Computed values

compound & space group & functional & ε_1 at 633 nm & ε″(633 nm) \\
\hline
IrScY & C2/m & r²SCAN & -5.5 & 17 \\
InPtPdTi & F4̄3m & r²SCAN & 2.0 & 18 \\
In₃Zn₃La₂ & Pmmm & r²SCAN & -17 & 19 \\
AuCuSe₄ & P2/c & r²SCAN & 5.7 & 13 \\
SnIn₂Mg₃ & P4/mmm & r²SCAN & -20 & 41 \\
Ta3Ru5 & Pbam & r²SCAN & 19 & 26 \\
PdTc₃ & P6₃/mmc & r²SCAN & 8.9 & 55 \\